Computed values

[PBEsol] gadolinium sulfide GdS (space group Fm-3m, No. 225): cell volume = 168.3 Å³, number of atoms in the cell = 8